Calculated properties

Q: What does r²SCAN give for LaFe2P2 [I4/mmm] (remark: In frozen waves, with the same functional and other k-points, the mode nearest to the one at 173 cm⁻¹ lies at 202, so that frequency is doubtful)?
A: The percentage change in lattice constant a for a volume change of 1% is 0.24 and the per cent change in c-axis length for a unit-cell volume change of 1 per cent is 0.52.

Task: estimate the r²SCAN+rVV10 result for ZrMo2O8 [C2/m].
Answer: percentage change in lattice constant a for a volume change of 1% 0.27, percent change in lattice parameter b per 1% change in volume -0.06 and per cent change in c-axis length for a unit-cell volume change of 1 per cent 0.80

Task: estimate the r²SCAN result for corundum-type Mg4Nb2O9.
Answer: percentage change in lattice constant a for a volume change of 1% 0.31 and per cent change in c-axis length for a unit-cell volume change of 1 per cent 0.38

Q: What does r²SCAN give for Pd5ZnSe [P4/mmm, No. 123]?
A: The percentage change in lattice constant a for a volume change of 1% is 0.33 and the per cent change in c-axis length for a unit-cell volume change of 1 per cent is 0.33.

Task: estimate the r²SCAN result for SrZrO3 [Pnma].
Answer: percentage change in lattice constant a for a volume change of 1% 0.34, percent change in lattice parameter b per 1% change in volume 0.34 and per cent change in c-axis length for a unit-cell volume change of 1 per cent 0.32

Task: estimate the r²SCAN result for Cu2MgSnSe4 [P-42m, No. 111].
Answer: percentage change in lattice constant a for a volume change of 1% 0.33 and per cent change in c-axis length for a unit-cell volume change of 1 per cent 0.34

Q: What does r²SCAN give for BaTh(PO4)2 [C2/c]?
A: The percentage change in lattice constant a for a volume change of 1% is 0.31, the percent change in lattice parameter b per 1% change in volume is 0.21 and the per cent change in c-axis length for a unit-cell volume change of 1 per cent is 0.46.